- Al2CuTi6 (space group P-62m): r2SCAN+SOC unit-cell volume (Z = 1) 147.0 Å³
- lonsdaleite silicon: DFT (LDA) volume of the unit cell (4 atoms) 78.21 Å³
- Cu2VHfGe4 (space group P4mm): DFT-r2SCAN cell volume V (8 atoms) 120.2 Å³
- Zr2PtNi (space group P4/mmm): DFT-PBEsol unit cell volume 68.24 Å³, number of atoms in the cell 4, volume per atom 17.06 Å³
- Cs2PoI6 (space group Fm-3m): optB88-vdW cell volume V 1699 Å³, number of formula units Z 4
- GaRuCa2N (space group P4/mmm): DFT-r2SCAN unit cell volume (Z = 1) 93.15 Å³
- ilmenite-type magnesium metagermanate: DFT-HSE06 cell volume (hexagonal axes, Z = 6) 290.1 Å³
- Ba2TiNbO6 (space group P4/mmm): SevenNet-l3i5 (machine-learned potential) unit cell volume 137.8 Å³, number of atoms in the cell 10, volume per atom 13.78 Å³
- HgNi2Ba2 (space group Cmmm): DFT-r2SCAN unit cell volume 274.4 Å³, number of atoms in the cell 10
- W3Ti5C4 (space group R3m): PET-MAD-S 1.6 (machine-learned potential) unit cell volume (hexagonal axes, 36 atoms) 458.5 Å³
- Rh4GeO8 (space group F-43m): DFT-HSE06 volume of the unit cell 601.1 Å³, number of formula units Z 4
- InYb3C (space group Pm-3m): DFT-r2SCAN volume of the conventional unit cell (Z = 1) 116.7 Å³
- Sn2Si5C (space group I-4): MACE-MPA-0 (machine-learned potential) unit cell volume 327.3 Å³, number of formula units Z 2
- ScNbF7 (space group Cmmm): r2SCAN+rVV10 unit-cell volume (Z = 4) 561.6 Å³
- Pd4Ca3Ge4 (space group Immm): DFT-r2SCAN unit cell volume 417.8 Å³, number of atoms in the cell 22, volume per atom 18.99 Å³
- ZnHgS2 (space group P3m1): DFT (LDA) unit-cell volume 85.04 Å³, number of formula units Z 1, volume per atom 21.26 Å³
- InCuSiS4 (space group I-4): DFT-r2SCAN volume of the conventional unit cell (14 atoms) 305.2 Å³
- β-silicon nitride: revPBE+D3(BJ) cell volume V 144.1 Å³, number of atoms in the cell 14
- octafluoronaphthalene (C10F8): HSE06+D3 cell volume 447.4 Å³, number of atoms in the cell 36
- InZnCl3 (space group Cc): r2SCAN+rVV10 cell volume V 552.4 Å³, number of atoms in the cell 20
- B2 AuMg (space group Pm-3m): DFT-PBE conventional cell volume 36.47 Å³, number of atoms in the cell 2
- Tl2PdHgCl6 (space group C2/m): DFT-HSE06 unit cell volume 628.4 Å³, number of atoms in the cell 20, volume per atom 31.42 Å³
- Cd7S2Se2Te3 (space group R3m): PET-OMat-S+D3(BJ) (machine-learned potential) cell volume V (hexagonal axes) 1264 Å³, number of atoms in the cell 42
- In15Co7Ti4Hf4 (space group Imm2): DFT-PBE conventional cell volume 1094 Å³, number of atoms in the cell 60, volume per atom 18.24 Å³
- Mn4GeP8 (space group I4_1/a): DFT-PBE cell volume (52 atoms) 823.2 Å³
- Al3CoSc3Ge2 (space group P-62m): MACE-MPA-0 (machine-learned potential) cell volume V (Z = 1) 151.4 Å³
- Th3RuI3 (space group P21/m): r2SCAN+rVV10 cell volume V 481.3 Å³, number of formula units Z 2
- Rb2Te2 (space group Immm): r2SCAN+rVV10 unit cell volume (8 atoms) 386.2 Å³, volume per atom 48.28 Å³
- Hf3C2N (space group Immm): PET-OMAD-S (machine-learned potential) unit cell volume (12 atoms) 143.4 Å³
- Na5KO2S (space group Cm): DFT-PBEsol cell volume V (Z = 2) 385.6 Å³, volume per atom 21.42 Å³
- MoW2Nb3 (space group P3m1): optB88-vdW volume of the conventional unit cell 102.1 Å³, number of atoms in the cell 6
- Cd6Se3TeS2 (space group P2): DFT-r2SCAN unit-cell volume 304.5 Å³, number of formula units Z 1